Sn2SeS3 in R-3m; DFT-r2SCAN; unit cell volume (hexagonal axes, 36 atoms) 883.2 Å³; volume per atom 24.53 Å³
Kr (krypton) in Pm-3n, no. 223; rVV10; unit cell volume 356.4 Å³; number of atoms in the cell 8
Sn in Cmcm; DFT-PBEsol; unit cell volume 904.0 Å³; number of atoms in the cell 24; volume per atom 37.67 Å³
BaPoF6 in R-3, no. 148; DFT-r2SCAN; unit cell volume (hexagonal axes, Z = 3) 370.1 Å³
Rb2AuGaH6 in Fm-3m; PET-MAD-S 1.6 (machine-learned potential); unit cell volume (Z = 4) 503.3 Å³
ZnCdTe2 in P3m1, no. 156; CHGNet 0.3.0 (machine-learned potential); unit cell volume 130.6 Å³; number of formula units Z 1; volume per atom 32.66 Å³
HgTe (mercury telluride) in P63mc, no. 186; Stillinger-Weber (force field); unit cell volume (8 atoms) 269.6 Å³; volume per atom 33.70 Å³
LuAgRb2F6 in Fm-3m, no. 225; DFT-r2SCAN; unit cell volume (Z = 4) 736.4 Å³
SrBrI in P3m1; rev-vdW-DF2; unit cell volume (3 atoms) 121.8 Å³
In3IrSr3Ge2 in P-62m, no. 189; DFT-r2SCAN; unit cell volume (Z = 1) 225.7 Å³
In3Zn4MgBa2 in P-4m2, no. 115; DFT-r2SCAN; unit cell volume 255.7 Å³; number of atoms in the cell 10; volume per atom 25.57 Å³
tetragonal tungsten trioxide in P4/nmm, no. 129; HSE12; unit cell volume (8 atoms) 110.3 Å³
NiSb2O6 (nickel antimonate) in P42/mnm, no. 136; DFT-r2SCAN; unit cell volume 200.5 Å³; number of atoms in the cell 18
Sr3Mg3As4P2 in P-62m, no. 189; DFT-r2SCAN; unit cell volume (12 atoms) 300.0 Å³; volume per atom 25.00 Å³
HgSn5Se6 in C2/m, no. 12; DFT-r2SCAN; unit cell volume (Z = 2) 639.2 Å³
In7AgBa2 in P-4m2, no. 115; r2SCAN+rVV10; unit cell volume (Z = 1) 286.4 Å³
Ce3GeSi5 in P-62m; DFT-PBE; unit cell volume (9 atoms) 181.4 Å³
GaTl2LiF6 in P-3m1, no. 164; PET-MAD-S 1.6 (machine-learned potential); unit cell volume (Z = 1) 151.0 Å³
Sr2IrPtIn4 in Amm2; vdW-DF2; unit cell volume 436.8 Å³; number of atoms in the cell 16
Be2KH5 in C2, no. 5; DFT-HSE06; unit cell volume 178.7 Å³; number of formula units Z 2
GaPdBa2 in R3m, no. 160; optB86b-vdW; unit cell volume (hexagonal axes) 441.6 Å³; number of atoms in the cell 12
NiZnO2 in R-3m, no. 166; r2SCAN+U; unit cell volume (hexagonal axes, Z = 3) 113.3 Å³; volume per atom 9.440 Å³
Hg2TlCsSb2 in P-3m1, no. 164; r2SCANh; unit cell volume 217.8 Å³; number of formula units Z 1
NiCo3Si8 in I4/mmm, no. 139; revTPSS; unit cell volume (Z = 2) 299.9 Å³; volume per atom 12.50 Å³
Bi2Ag4Sr in R-3m, no. 166; optB86b-vdW; unit cell volume (hexagonal axes, 21 atoms) 507.4 Å³
TaKSiO5 in Cm, no. 8; PBE0; unit cell volume (Z = 8) 893.4 Å³
TiNa2O3 in Imm2, no. 44; DFT-r2SCAN; unit cell volume (Z = 2) 139.2 Å³; volume per atom 11.60 Å³
W2TiB4 in Pmma, no. 51; DFT-r2SCAN; unit cell volume (Z = 2) 133.6 Å³
MgSe (magnesium selenide) in P42/mnm, no. 136; DFT-r2SCAN; unit cell volume 219.3 Å³; number of atoms in the cell 8; volume per atom 27.41 Å³
NbN2 in C2/m; DFT-r2SCAN; unit cell volume 1975 Å³; number of atoms in the cell 132
PtRhB2 in F222; HISS+SOC; unit cell volume 210.2 Å³; number of formula units Z 4
Pb3Si3N8 in P-6, no. 174; SevenNet-l3i5 (machine-learned potential); unit cell volume (14 atoms) 200.5 Å³